Within r2SCAN+rVV10, ordered Cs0.8Rb0.2Br (I4/mmm) is found to have a unit cell volume of 916.4 Å³, a number of atoms in the cell of 20 and a volume per atom of 45.82 Å³.
intermetallic CrCuAl (P4/nmm) was studied in DFT (PBEsol), where its conventional cell volume (6 atoms) equals 73.06 Å³.